Calculated properties

InAl5SbAs5 in Pmm2, orthorhombic
functional: SevenNet-l3i5+D3(BJ) (machine-learned potential)
shear modulus (Hill average): 25.98 GPa
Young's modulus (Hill average): 68.84 GPa
Poisson's ratio (Hill average): 0.325
Vickers hardness (empirical estimate): 3.923 GPa
longitudinal speed of sound in a polycrystal: 4.899 km/s
transverse speed of sound in a polycrystal: 2.495 km/s

Pt3Au6Zn2Hg in Cmm2, orthorhombic
functional: PET-OMat-S (machine-learned potential)
shear modulus (Hill average): 21.74 GPa
Young's modulus (Hill average): 61.89 GPa
highest zone-centre vibration of the computed cell: 167.7 cm⁻¹
energy of mixing from PtAu2Zn and PtAu2Hg in the P4mm structure: 18.04 meV/atom
Poisson's ratio (Hill average): 0.424
longitudinal speed of sound in a polycrystal: 3.101 km/s

BaPt2Ga2 in P4/nmm, tetragonal
functional: MACE-MPA-0 (machine-learned potential)
shear modulus (Hill average): 16.24 GPa
Young's modulus (Hill average): 45.52 GPa
elastic constant C11: 115.3 GPa
elastic constant C12: 40.64 GPa
elastic constant C13: 70.44 GPa
elastic constant C33: 106.6 GPa

Pb4Se2STe in Cm, monoclinic
functional: LDA
shear modulus (Hill average): 32.86 GPa
Young's modulus (Hill average): 82.59 GPa
highest zone-centre vibration of the computed cell: 176.5 cm⁻¹
Poisson's ratio (Hill average): 0.257
longitudinal speed of sound in a polycrystal: 3.409 km/s
transverse speed of sound in a polycrystal: 1.951 km/s

YSc3Pt4Sb4 in P-43m, cubic
functional: PET-OMAD-S (machine-learned potential)
shear modulus (Hill average): 55.21 GPa
Young's modulus (Hill average): 143.3 GPa
highest zone-centre vibration of the computed cell: 241.5 cm⁻¹
energy of mixing from YPtSb and ScPtSb in the F-43m structure: 8.328 meV/atom
Poisson's ratio (Hill average): 0.298
longitudinal speed of sound in a polycrystal: 4.473 km/s

BaSe2S in P-421m
functional: MACE-MPA-0 (machine-learned potential)
shear modulus (Hill average): 9.16 GPa
Young's modulus (Hill average): 24.89 GPa
elastic constant C11: 34.56 GPa
elastic constant C12: 30.18 GPa
elastic constant C13: 21.35 GPa
elastic constant C33: 49.28 GPa

RuAgCu2 in P3m1, trigonal
functional: r2SCAN
remark: doubtful
shear modulus (Hill average): 58.26 GPa
Young's modulus (Hill average): 156.2 GPa
elastic constant C11: 273.2 GPa
elastic constant C12: 142.1 GPa
elastic constant C13: 97.47 GPa
elastic constant C33: 256.9 GPa

Mg2HgZnTe2S2 in Fmm2, orthorhombic
functional: MACE-MPA-0 (machine-learned potential)
shear modulus (Hill average): 15.94 GPa
Young's modulus (Hill average): 42.25 GPa
highest zone-centre vibration of the computed cell: 290.0 cm⁻¹
energy of mixing from Mg2HgZnS4 and Mg2HgZnTe4 in the I-42m structure: 37.81 meV/atom
Poisson's ratio (Hill average): 0.325
longitudinal speed of sound in a polycrystal: 3.659 km/s

Hg3STe2 in Cmc21
functional: PBEsol
shear modulus (Hill average): 14.03 GPa
Young's modulus (Hill average): 38.24 GPa
highest zone-centre vibration of the computed cell: 253.8 cm⁻¹
Poisson's ratio (Hill average): 0.363
longitudinal speed of sound in a polycrystal: 2.874 km/s
transverse speed of sound in a polycrystal: 1.332 km/s

Y2Sc2O in P4/mmm, tetragonal
functional: MACE-MPA-0 (machine-learned potential)
shear modulus (Hill average): 46.94 GPa
Young's modulus (Hill average): 116.4 GPa
elastic constant C11: 116.2 GPa
elastic constant C12: 49.52 GPa
elastic constant C13: 57.54 GPa
elastic constant C33: 111.1 GPa

PtAlO4 in Cmmm, orthorhombic
functional: SevenNet-l3i5 (machine-learned potential)
shear modulus (Hill average): 88.26 GPa
Young's modulus (Hill average): 230.6 GPa
Poisson's ratio (Hill average): 0.306
longitudinal speed of sound in a polycrystal: 6.423 km/s
transverse speed of sound in a polycrystal: 3.394 km/s
elastic Debye temperature: 518.6 K

Y4InAl2N7 in R3m, rhombohedral
functional: PET-MAD-S 1.6 (machine-learned potential)
shear modulus (Hill average): 81.82 GPa
Young's modulus (Hill average): 213.0 GPa
elastic constant C11: 302.0 GPa
elastic constant C12: 138.4 GPa
elastic constant C13: 90.97 GPa
elastic constant C33: 365.3 GPa

W6AgSe8 in R-3, rhombohedral
functional: PET-OMat-S (machine-learned potential)
shear modulus (Hill average): 28.50 GPa
Young's modulus (Hill average): 73.68 GPa
elastic constant C11: 82.65 GPa
elastic constant C12: 28.65 GPa
elastic constant C13: 45.26 GPa
elastic constant C33: 170.1 GPa

Cd3S2Te in P63mc, hexagonal
functional: PBEsol
shear modulus (Hill average): 14.31 GPa
Young's modulus (Hill average): 39.32 GPa
elastic constant C11: 71.86 GPa
elastic constant C12: 44.52 GPa
elastic constant C13: 38.05 GPa
elastic constant C33: 83.95 GPa

SrPd2O6 in P-31m, trigonal
functional: PET-OMat-S (machine-learned potential)
shear modulus (Hill average): 32.48 GPa
Young's modulus (Hill average): 86.64 GPa
elastic constant C11: 156.9 GPa
elastic constant C12: 89.44 GPa
elastic constant C13: 59.65 GPa
elastic constant C33: 94.28 GPa

Y2LuNi3In3 in Amm2, orthorhombic
functional: MACE-MPA-0 (machine-learned potential)
shear modulus (Hill average): 37.69 GPa
Young's modulus (Hill average): 98.10 GPa
highest zone-centre vibration of the computed cell: 176.8 cm⁻¹
energy of mixing from YNiIn and LuNiIn in the P-62m structure: 0.378 meV/atom
Poisson's ratio (Hill average): 0.301
longitudinal speed of sound in a polycrystal: 4.074 km/s